DFT results

Calculations on SnCu2Ag [Amm2] with PBEsol yield a bulk modulus of 116 GPa.

Calculations on Pd3Nb2Ta [P4/mmm] with HISS yield a calculated band gap of 0.00 eV.

Calculations on Cd2Ba2O2SeS [P3m1] with r²SCAN+rVV10 yield a calculated band gap of 2.05 eV.

With r²SCAN+U, we obtain for BaYFe2O5 [P4/mmm] an electron density of states mass of 8.8 m_e, an effective density of conduction states at 300 K of 6.6e+20 per cm³, a distance to the next conduction band of its spin of 0.47 eV, a hole mass of 1.6 m_e, a hole density of states mass of 6.4 m_e and an effective density of valence states at 300 K of 4.1e+20 per cm³.

With r²SCAN, we obtain for Tl2NaKO2 [Cm] an energy above hull of 17 meV/atom, a cohesive energy of 3.04 eV/atom, a density of 6.32 g/cm³ and a formation energy with spin-orbit coupling of -1.048 eV/atom.

With r²SCAN, we obtain for Zr2NiAl3 [P63/mmc] a mean Bader charge (Zr) of 1.07 e, a mean Bader charge (Ni) of -2.12 e and a mean Bader charge (Al) of -0.01 e.

With r²SCAN with HSE06's opening, we obtain for a-SiO2/largely crystalline HfO2 with a layer of (Al,Zr)Ox, Al:Zr = 75:25 (remark: a learned potential made the glass) a calculated slab gap of 5.133 eV.

With derived from HSE06, and from the study of doping limits (r²SCAN+rVV10, against HSE06's band edges), we obtain for Al20Cu4TeS31 [P1] a span between the two doping limits of 0.96 eV.